[DFT-HSE06] CuAlSSe (space group #1), P1 chemical order, 58% hetero-pairs: energy relative to the I212121 order = -0.035 meV/atom